DFT results

formula	space group	method	cell volume V [Å³]	number of atoms in the cell	volume per atom [Å³]
Sr3Sc3Ge2NbO14	P321	MACE-MPA-0 (machine-learned potential)	340.0	23	14.78